rhombohedral PbCaS2 (R-3m, no. 166)
functional: PBEsol+D3
unit cell volume (hexagonal axes): 288.9 Å³
number of formula units Z: 3

monoclinic CuSiB6 (C2/m, no. 12)
functional: r2SCAN+rVV10
cell volume: 293.1 Å³
number of formula units Z: 4
volume per atom: 9.160 Å³

HfSiO4 (Cmmm)
functional: MACE-MPA-0+D3(BJ) (machine-learned potential)
unit cell volume: 120.4 Å³
number of atoms in the cell: 12

cubic Ru2BeAl (Fm-3m, no. 225)
functional: PBE
volume of the unit cell (16 atoms): 197.6 Å³

trigonal TiO2 (P3121, no. 152)
functional: PET-OMat-S (machine-learned potential)
unit cell volume: 182.1 Å³
number of atoms in the cell: 9
volume per atom: 20.23 Å³

Cs2CuInCl6 (Fm-3m)
functional: PBEsol
unit-cell volume: 1030 Å³
number of formula units Z: 4

triclinic MgCdHf2Re4Fe4 (P1, no. 1)
functional: MACE-MPA-0 (machine-learned potential)
cell volume: 186.8 Å³
number of formula units Z: 1
volume per atom: 15.57 Å³

cubic La2MgTl (Fm-3m, no. 225)
functional: SCAN
volume of the conventional unit cell (16 atoms): 493.5 Å³
volume per atom: 30.84 Å³

tetragonal LaCuAl2Ga (I4mm, no. 107)
functional: r2SCAN+SOC
cell volume: 192.8 Å³
number of formula units Z: 2
volume per atom: 19.28 Å³

monoclinic Ag2MnSiS3Se (Cm, no. 8)
functional: LDA
cell volume: 328.6 Å³
number of atoms in the cell: 16

monoclinic ZrAl6 (C2/m, no. 12)
functional: PET-OMAD-S (machine-learned potential)
conventional cell volume: 242.2 Å³
number of atoms in the cell: 14
volume per atom: 17.30 Å³

monoclinic In5GaSb3As3 (Cm, no. 8)
functional: r2SCAN
cell volume V: 737.7 Å³
number of formula units Z: 2

orthorhombic Hf4C3 (Fmmm, no. 69)
functional: PBE
conventional cell volume: 399.0 Å³
number of formula units Z: 4

cubic Sc2IrCu (Fm-3m, no. 225)
functional: PBE
unit cell volume (16 atoms): 272.3 Å³

tetragonal MnFeSe2 (P-4m2, no. 115)
functional: r2SCAN+rVV10
unit cell volume (Z = 1): 88.12 Å³

MgSiO3 (R-3c)
functional: PBEsol+D3(BJ)
conventional cell volume (hexagonal axes, Z = 6): 305.8 Å³

tetragonal LiBO2
functional: r2SCANh
unit cell volume: 113.1 Å³
number of formula units Z: 4

tetragonal Ti2Au3 (I4/mmm, no. 139)
functional: EAM (force field)
remark: doubtful: it relaxed to a cell whose proportions differ from the given one's by over 8%
unit-cell volume: 179.4 Å³
number of atoms in the cell: 10

orthorhombic LaPd5 (Cmmm, no. 65)
functional: r2SCAN
unit cell volume: 208.2 Å³
number of atoms in the cell: 12

orthorhombic Pb2FeIrO8 (Cmmm, no. 65)
functional: r2SCAN
cell volume V: 296.4 Å³
number of formula units Z: 2

monoclinic FeCo2Pt (P2/m, no. 10)
functional: SevenNet-l3i5 (machine-learned potential)
unit cell volume (Z = 1): 50.49 Å³

trigonal MnSi35C36 (P3m1, no. 156)
functional: r2SCAN
cell volume V (72 atoms): 747.4 Å³

cubic ScNi2 (Fd-3m, no. 227)
functional: MACE-MPA-0 (machine-learned potential)
unit cell volume (Z = 8): 327.7 Å³

Cs2Au2Zn2Te3Se (Cm)
functional: BEEF-vdW
volume of the unit cell: 720.5 Å³
number of formula units Z: 2
volume per atom: 36.02 Å³